DFT results

Q: What does r2SCAN+U give for Gd3MoO7 (#19)?
A: The rms displacement at 298 K (O, a) is 0.098 Å, the rms displacement at 298 K (O, b) is 0.080 Å and the rms displacement at 298 K (O, c) is 0.085 Å.

Task: estimate the r2SCAN result for CrEr3S6 (#58).
Answer: rms displacement at 298 K (S, a) 0.080 Å, rms displacement at 298 K (S, b) 0.077 Å and rms displacement at 298 K (S, c) 0.076 Å

Q: What does r2SCAN give for La3BeScS7 (P63)?
A: The rms displacement at 298 K (La, c) is 0.108 Å, the rms displacement at 298 K (La, perpendicular to c) is 0.090 Å, the rms displacement at 298 K (Be, c) is 0.096 Å, the rms displacement at 298 K (Be, perpendicular to c) is 0.106 Å, the rms displacement at 298 K (Sc, c) is 0.077 Å and the rms displacement at 298 K (Sc, perpendicular to c) is 0.091 Å.

Task: estimate the r2SCAN+U result for F4FeZn (#65).
Answer: rms displacement at 298 K (Zn, a) 0.081 Å, rms displacement at 298 K (Zn, b) 0.101 Å, rms displacement at 298 K (Zn, c) 0.081 Å, rms displacement at 298 K (Fe, a) 0.089 Å, rms displacement at 298 K (Fe, b) 0.083 Å and rms displacement at 298 K (Fe, c) 0.078 Å

Task: estimate the r2SCAN result for orthorhombic LaGaO3 (Pnma).
Answer: rms displacement at 298 K (O, a) 0.085 Å, rms displacement at 298 K (O, b) 0.080 Å and rms displacement at 298 K (O, c) 0.080 Å

Q: What does r2SCAN give for Na3O3SV (#161)?
A: The rms displacement at 298 K (Na, c) is 0.128 Å, the rms displacement at 298 K (Na, perpendicular to c) is 0.141 Å, the rms displacement at 298 K (V, c) is 0.099 Å, the rms displacement at 298 K (V, perpendicular to c) is 0.103 Å, the rms displacement at 298 K (O, c) is 0.116 Å and the rms displacement at 298 K (O, perpendicular to c) is 0.133 Å.

Q: What does r2SCAN+rVV10 give for CsGaS3 (#14)?
A: The rms displacement at 298 K (S, a) is 0.161 Å, the rms displacement at 298 K (S, b) is 0.142 Å and the rms displacement at 298 K (S, c) is 0.153 Å.

Task: estimate the r2SCAN result for P2Ru2Sr (#139).
Answer: rms displacement at 298 K (Sr, c) 0.090 Å, rms displacement at 298 K (Sr, perpendicular to c) 0.099 Å, rms displacement at 298 K (Ru, c) 0.090 Å, rms displacement at 298 K (Ru, perpendicular to c) 0.056 Å, rms displacement at 298 K (P, c) 0.085 Å and rms displacement at 298 K (P, perpendicular to c) 0.071 Å

Task: estimate the r2SCAN+rVV10 result for FeRb3S3 (#14).
Answer: rms displacement at 298 K (Rb, a) 0.170 Å, rms displacement at 298 K (Rb, b) 0.188 Å, rms displacement at 298 K (Rb, c) 0.172 Å, rms displacement at 298 K (Fe, a) 0.125 Å, rms displacement at 298 K (Fe, b) 0.125 Å and rms displacement at 298 K (Fe, c) 0.127 Å

Task: estimate the r2SCAN result for 10H-silicon carbide (#156).
Answer: rms displacement at 298 K (Si, c) 0.050 Å, rms displacement at 298 K (Si, perpendicular to c) 0.049 Å, rms displacement at 298 K (C, c) 0.055 Å and rms displacement at 298 K (C, perpendicular to c) 0.054 Å

Task: estimate the r2SCAN result for S8Ta5 (#194).
Answer: rms displacement at 298 K (Ta, c) 0.059 Å, rms displacement at 298 K (Ta, perpendicular to c) 0.059 Å, rms displacement at 298 K (S, c) 0.069 Å and rms displacement at 298 K (S, perpendicular to c) 0.068 Å

Q: What does r2SCAN+U give for Cr2O5P (#15)?
A: The rms displacement at 298 K (Cr, a) is 0.062 Å, the rms displacement at 298 K (Cr, b) is 0.070 Å, the rms displacement at 298 K (Cr, c) is 0.074 Å, the rms displacement at 298 K (P, a) is 0.053 Å, the rms displacement at 298 K (P, b) is 0.059 Å and the rms displacement at 298 K (P, c) is 0.058 Å.

Q: What does r2SCAN give for CuNbTe2 (#11)?
A: The rms displacement at 298 K (Te, a) is 0.083 Å, the rms displacement at 298 K (Te, b) is 0.084 Å and the rms displacement at 298 K (Te, c) is 0.079 Å.

Task: estimate the r2SCAN result for potassium stannate trihydrate (K2Sn(OH)6) (#148).
Answer: rms displacement at 298 K (K, c) 0.127 Å, rms displacement at 298 K (K, perpendicular to c) 0.141 Å, rms displacement at 298 K (Sn, c) 0.101 Å, rms displacement at 298 K (Sn, perpendicular to c) 0.095 Å, rms displacement at 298 K (O, c) 0.127 Å and rms displacement at 298 K (O, perpendicular to c) 0.119 Å

Task: estimate the r2SCAN result for SrCaF2 (R-3m).
Answer: rms displacement at 298 K (Sr, c) 0.119 Å, rms displacement at 298 K (Sr, perpendicular to c) 0.095 Å, rms displacement at 298 K (Ca, c) 0.094 Å, rms displacement at 298 K (Ca, perpendicular to c) 0.119 Å, rms displacement at 298 K (F, c) 0.106 Å and rms displacement at 298 K (F, perpendicular to c) 0.118 Å

Task: estimate the r2SCAN result for ordered Mg0.75Hg0.25O (#65).
Answer: rms displacement at 298 K (Mg, a) 0.079 Å, rms displacement at 298 K (Mg, b) 0.079 Å, rms displacement at 298 K (Mg, c) 0.078 Å, rms displacement at 298 K (Hg, a) 0.070 Å, rms displacement at 298 K (Hg, b) 0.070 Å and rms displacement at 298 K (Hg, c) 0.079 Å

Task: estimate the r2SCAN result for InNa5S4 (#11).
Answer: rms displacement at 298 K (Na, a) 0.172 Å, rms displacement at 298 K (Na, b) 0.163 Å, rms displacement at 298 K (Na, c) 0.161 Å, rms displacement at 298 K (In, a) 0.119 Å, rms displacement at 298 K (In, b) 0.121 Å and rms displacement at 298 K (In, c) 0.123 Å

Task: estimate the r2SCAN result for BaLa2Ta2N6 (I4/mmm).
Answer: rms displacement at 298 K (N, c) 0.108 Å and rms displacement at 298 K (N, perpendicular to c) 0.106 Å

Q: What does r2SCAN+rVV10 give for Ga4MnSe8Zn (#5)?
A: The rms displacement at 298 K (Zn, a) is 0.113 Å, the rms displacement at 298 K (Zn, b) is 0.118 Å, the rms displacement at 298 K (Zn, c) is 0.112 Å, the rms displacement at 298 K (Mn, a) is 0.115 Å, the rms displacement at 298 K (Mn, b) is 0.124 Å and the rms displacement at 298 K (Mn, c) is 0.113 Å.

Q: What does r2SCAN give for Na2Cd(SeO4)2·2H2O (#14)?
A: The rms displacement at 298 K (H, a) is 0.186 Å, the rms displacement at 298 K (H, b) is 0.164 Å, the rms displacement at 298 K (H, c) is 0.188 Å, the rms displacement at 298 K (Se, a) is 0.105 Å, the rms displacement at 298 K (Se, b) is 0.106 Å and the rms displacement at 298 K (Se, c) is 0.098 Å.

Task: estimate the r2SCAN+rVV10 result for bismuthyl nitrate (BiO(NO3)) (#54).
Answer: rms displacement at 298 K (Bi, a) 0.087 Å, rms displacement at 298 K (Bi, b) 0.095 Å, rms displacement at 298 K (Bi, c) 0.088 Å, rms displacement at 298 K (N, a) 0.116 Å, rms displacement at 298 K (N, b) 0.093 Å and rms displacement at 298 K (N, c) 0.121 Å

Task: estimate the r2SCAN result for Ag3As2O8 (#14).
Answer: rms displacement at 298 K (O, a) 0.110 Å, rms displacement at 298 K (O, b) 0.124 Å and rms displacement at 298 K (O, c) 0.131 Å

Task: estimate the r2SCAN result for Sr2LuNbO6 (P21/c).
Answer: rms displacement at 298 K (Sr, a) 0.085 Å, rms displacement at 298 K (Sr, b) 0.089 Å, rms displacement at 298 K (Sr, c) 0.087 Å, rms displacement at 298 K (Lu, a) 0.061 Å, rms displacement at 298 K (Lu, b) 0.060 Å and rms displacement at 298 K (Lu, c) 0.062 Å

Task: estimate the r2SCAN result for double perovskite ErO6RuSr2.
Answer: rms displacement at 298 K (Sr, a) 0.086 Å, rms displacement at 298 K (Sr, b) 0.089 Å, rms displacement at 298 K (Sr, c) 0.087 Å, rms displacement at 298 K (Er, a) 0.060 Å, rms displacement at 298 K (Er, b) 0.060 Å and rms displacement at 298 K (Er, c) 0.061 Å

Task: estimate the r2SCAN+U result for Na2CaVO(PO4)2 (Pnma).
Answer: rms displacement at 298 K (V, a) 0.063 Å, rms displacement at 298 K (V, b) 0.069 Å, rms displacement at 298 K (V, c) 0.070 Å, rms displacement at 298 K (P, a) 0.064 Å, rms displacement at 298 K (P, b) 0.066 Å and rms displacement at 298 K (P, c) 0.064 Å

Task: estimate the r2SCAN result for AgZnAlF6 (P-31c).
Answer: rms displacement at 298 K (Ag, c) 0.111 Å, rms displacement at 298 K (Ag, perpendicular to c) 0.136 Å, rms displacement at 298 K (Zn, c) 0.147 Å, rms displacement at 298 K (Zn, perpendicular to c) 0.100 Å, rms displacement at 298 K (Al, c) 0.125 Å and rms displacement at 298 K (Al, perpendicular to c) 0.097 Å

Q: What does r2SCAN give for ordered In0.25Ga0.75N (#8)?
A: The rms displacement at 298 K (N, a) is 0.066 Å, the rms displacement at 298 K (N, b) is 0.066 Å and the rms displacement at 298 K (N, c) is 0.066 Å.

Q: What does r2SCAN give for CaRhIn (Pnma)?
A: The rms displacement at 298 K (Ca, a) is 0.102 Å, the rms displacement at 298 K (Ca, b) is 0.108 Å, the rms displacement at 298 K (Ca, c) is 0.103 Å, the rms displacement at 298 K (Rh, a) is 0.103 Å, the rms displacement at 298 K (Rh, b) is 0.102 Å and the rms displacement at 298 K (Rh, c) is 0.099 Å.

Q: What does r2SCAN give for Ag3Hf2F14 (P-1)?
A: The rms displacement at 298 K (F, a) is 0.180 Å, the rms displacement at 298 K (F, b) is 0.165 Å and the rms displacement at 298 K (F, c) is 0.156 Å.

Task: estimate the r2SCAN+U result for orthorhombic samarium manganite.
Answer: rms displacement at 298 K (O, a) 0.080 Å, rms displacement at 298 K (O, b) 0.074 Å and rms displacement at 298 K (O, c) 0.075 Å

Task: estimate the r2SCAN result for Ca2Mg5Si8O22(OH)2 (C2/m).
Answer: rms displacement at 298 K (Ca, a) 0.087 Å, rms displacement at 298 K (Ca, b) 0.077 Å, rms displacement at 298 K (Ca, c) 0.085 Å, rms displacement at 298 K (Mg, a) 0.076 Å, rms displacement at 298 K (Mg, b) 0.070 Å and rms displacement at 298 K (Mg, c) 0.068 Å

Task: estimate the r2SCAN result for Ca2O6RhSn (#14).
Answer: rms displacement at 298 K (Ca, a) 0.080 Å, rms displacement at 298 K (Ca, b) 0.075 Å, rms displacement at 298 K (Ca, c) 0.084 Å, rms displacement at 298 K (Rh, a) 0.052 Å, rms displacement at 298 K (Rh, b) 0.050 Å and rms displacement at 298 K (Rh, c) 0.051 Å